First-principles data

## ZrS2 (zirconium disulphide) (space group P63mc, no. 186)
LDA results
conventional cell volume: 128.0 Å³
number of formula units Z: 2

## SiP (silicon monophosphide) (space group F-43m, no. 216)
r2SCAN results
cell volume: 146.6 Å³
number of atoms in the cell: 8

## Y2SiS (space group P4/mmm)
LDA results
cell volume V (4 atoms): 86.61 Å³
volume per atom: 21.65 Å³

## ordered Cs0.5Li0.5Ge (space group Fd-3m, no. 227)
r2SCAN results
unit-cell volume (64 atoms): 2006 Å³